DFT results

crystal  space group  method  result
HfV2O4  I41/amd, No. 141  HISS  cell volume 291.7 Å³; number of formula units Z 4
Ba2Zn(BO3)2  C2/m, No. 12  DFT-r2SCAN  unit-cell volume 570.2 Å³; number of atoms in the cell 44; volume per atom 12.96 Å³